Calculated properties

## sodium beryllate [P2₁/c, No. 14]
r²SCAN results
n(O 2p) per atom summed over filled states: 5.2
mean energy of the filled oxygen 2p states measured from the valence band edge: -1.49 eV

## YSiF7 [P21]
r²SCAN results
n(Y 4d) per atom summed over filled states: 0.9
mean energy of the filled yttrium 4d states measured from the valence band edge: -2.65 eV
n(Si 3p) per atom summed over filled states: 0.6
mean energy of the filled silicon 3p states measured from the valence band edge: -4.48 eV
n(F 2p) per atom summed over filled states: 5.6
mean energy of the filled fluorine 2p states measured from the valence band edge: -1.91 eV

## chalcopyrite CuS₂Tl
r²SCAN results
n(Tl 6s) per atom summed over filled states: 1.3
DOS-weighted average of E − EF over occupied Tl 6s states: -6.90 eV
n(Tl 6p) per atom summed over filled states: 1.4
n(Cu 3d) per atom summed over filled states: 9.7
DOS-weighted average of E − EF over occupied Cu 3d states: -2.14 eV
n(S 3p) per atom summed over filled states: 4.7

## Cl₂Cs [I4/mmm, No. 139]
r²SCAN+rVV10 results
n(Cs 5p) per atom summed over filled states: 6.0
mean energy of the filled cesium 5p states measured from the valence band edge: -6.17 eV
n(Cl 3p) per atom summed over filled states: 5.4
mean energy of the filled chlorine 3p states measured from the valence band edge: -1.43 eV

## MnNi₂P [Pnma, No. 62]
r²SCAN results
n(Mn 3d) per atom summed over filled states: 5.6
DOS-weighted average of E − EF over occupied Mn 3d states: -3.12 eV
n(Ni 3d) per atom summed over filled states: 8.9
DOS-weighted average of E − EF over occupied Ni 3d states: -2.41 eV
n(P 3p) per atom summed over filled states: 4.0
DOS-weighted average of E − EF over occupied P 3p states: -5.84 eV

## BiF₁₁Pd₂ [I4/mcm, No. 140]
r²SCAN results
n(Bi 6s) per atom summed over filled states: 1.8
mean energy of the filled bismuth 6s states measured from the valence band edge: -7.83 eV
n(Bi 6p) per atom summed over filled states: 0.8
mean energy of the filled bismuth 6p states measured from the valence band edge: -4.94 eV
n(Pd 4d) per atom summed over filled states: 7.5
mean energy of the filled palladium 4d states measured from the valence band edge: -3.53 eV

## Au₃Cl₄Cs₈F [R-3m, No. 166]
r²SCAN+rVV10 results
n(F 2p) per atom summed over filled states: 5.8
mean energy of the filled fluorine 2p states measured from the valence band edge: -1.70 eV

## Sr3Ga4Sn2 [C2/m]
r²SCAN results
n(Sn 5p) per atom summed over filled states: 3.3
DOS-weighted average of E − EF over occupied Sn 5p states: -2.51 eV

## C₃In₃Ta₂Y₄ [C2/c, No. 15]
r²SCAN results
n(Y 4d) per atom summed over filled states: 2.0
n(Ta 5d) per atom summed over filled states: 3.7
DOS-weighted average of E − EF over occupied Ta 5d states: -2.73 eV
n(In 5s) per atom summed over filled states: 1.2
DOS-weighted average of E − EF over occupied In 5s states: -5.42 eV
n(In 5p) per atom summed over filled states: 2.2

## C6H18Cl2O6P2Pd [Cc]
r²SCAN+rVV10 results
n(Pd 4d) per atom summed over filled states: 9.0
mean energy of the filled palladium 4d states measured from the valence band edge: -1.82 eV
n(H 1s) per atom summed over filled states: 0.7
mean energy of the filled hydrogen 1s states measured from the valence band edge: -4.79 eV
n(C 2p) per atom summed over filled states: 3.0
mean energy of the filled carbon 2p states measured from the valence band edge: -4.87 eV

## BaCoO₈Te₂ [C2/m, No. 12]
r²SCAN+U results
n(Te 5p) per atom summed over filled states: 1.4
mean energy of the filled tellurium 5p states measured from the valence band edge: -5.16 eV
n(O 2p) per atom summed over filled states: 5.0
mean energy of the filled oxygen 2p states measured from the valence band edge: -2.91 eV

## Cl₃GaRb [P2₁/c, No. 14]
r²SCAN+rVV10 results
n(Rb 4p) per atom summed over filled states: 6.0
mean energy of the filled rubidium 4p states measured from the valence band edge: -9.39 eV
n(Ga 4s) per atom summed over filled states: 1.0
mean energy of the filled gallium 4s states measured from the valence band edge: -6.30 eV
n(Ga 4p) per atom summed over filled states: 1.6
n(Cl 3p) per atom summed over filled states: 5.5

## HfPTe [Immm, No. 71]
r²SCAN results
n(Te 5p) per atom summed over filled states: 4.3
DOS-weighted average of E − EF over occupied Te 5p states: -2.92 eV

## Ge₅Rh₃Tb₂ [Ibam, No. 72]
r²SCAN results
n(Tb 5d) per atom summed over filled states: 2.2
DOS-weighted average of E − EF over occupied Tb 5d states: -2.81 eV
n(Rh 4d) per atom summed over filled states: 8.4
DOS-weighted average of E − EF over occupied Rh 4d states: -3.09 eV
n(Ge 4s) per atom summed over filled states: 1.3
DOS-weighted average of E − EF over occupied Ge 4s states: -9.21 eV

## YNi2P2 [P4/nmm]
r²SCAN results
n(Y 4d) per atom summed over filled states: 2.3
n(Ni 3d) per atom summed over filled states: 8.9
DOS-weighted average of E − EF over occupied Ni 3d states: -2.67 eV
n(P 3p) per atom summed over filled states: 3.7
DOS-weighted average of E − EF over occupied P 3p states: -4.90 eV

## La2ScIn [P4/mmm]
r²SCAN results
n(La 5d) per atom summed over filled states: 2.5
DOS-weighted average of E − EF over occupied La 5d states: -1.18 eV
n(La 4f) per atom summed over filled states: 0.1
DOS-weighted average of E − EF over occupied La 4f states: -0.70 eV
n(Sc 3d) per atom summed over filled states: 1.6
DOS-weighted average of E − EF over occupied Sc 3d states: -0.77 eV